Within r2SCAN meta-GGA, Pb5Zr2Ti3O15 (PZT 40/60) (Pmm2) is found to have a spontaneous polarization of 97.8 μC/cm², a ferroelectric switching barrier (upper bound) of 44.9 meV per atom, a polar well depth ΔE per atom (upper bound) of 44.9 meV per atom, an intrinsic coercive field E_c (upper bound) of 8.3 MV/cm and an excess energy of the non-polar reference phase over the polar crystal of 44.9 meV per atom. In the lab, PbZr0.4Ti0.6O3 (alloy, P4mm) shows a spontaneous polarisation of 65 μC/cm² (along [001], remanent, at zero field, epitaxial 600 nm film on SrTiO3 (100), polarization loop).